Simulation summary

formula	symmetry	method	electron correlation contribution to the cohesive energy [eV per atom]
AlSiTe	R-3m	derived from AFQMC on cohesion (with the RPA's size correction)	1.52